First-principles data

| crystal | space group | method | magnetization [T] |
|---|---|---|---|
| Mn2Hf2Ta3O13 | C2/m | PBE | 0.00 |